Calculated properties

| Crystal | Symmetry | Method | Remark | Result |
|---|---|---|---|---|
| RbW2O6 | Fm-3m | SevenNet-l3i5 (machine-learned potential) | - | cell volume (36 atoms) 495.7 Å³ |
| Co2NiAl | P4/mmm | MACE-MPA-0 (machine-learned potential) | - | cell volume 45.35 Å³; number of atoms in the cell 4 |
| Sc4RuNi2Zn | R-3m | SevenNet-0 (machine-learned potential) | - | cell volume (hexagonal axes) 405.4 Å³; number of atoms in the cell 24 |
| Al3AsSe2S | Amm2 | r²SCAN+rVV10 | - | cell volume 330.0 Å³; number of formula units Z 2; volume per atom 23.57 Å³ |
| tin(II) oxide | Cmc2_1 | DFT-LDA | doubtful: it relaxed to a cell whose proportions differ from the given one's by over 8% | cell volume 261.9 Å³; number of atoms in the cell 16 |
| NbSiC2 | R3m | rSCAN | - | cell volume (hexagonal axes, 12 atoms) 146.9 Å³ |
| LaYbH2O4 | Pm | HSE | - | cell volume 93.97 Å³; number of atoms in the cell 8 |
| GaAlNAs | P3m1 | HSE | - | cell volume 66.01 Å³; number of formula units Z 1 |
| Cd2AlNbS6 | R3 | GGA-PBE | - | cell volume (hexagonal axes, 30 atoms) 652.0 Å³ |
| Pt3Si2S6 | R-3m | r²SCAN+rVV10 | - | cell volume (hexagonal axes, Z = 3) 904.5 Å³; volume per atom 27.41 Å³ |
| In4AsSb3 | P3m1 | GGA-PBEsol | - | cell volume (8 atoms) 263.8 Å³ |
| YAlTaNbO8 | P2 | MACE-MPA-0 (machine-learned potential) | - | cell volume (12 atoms) 143.0 Å³ |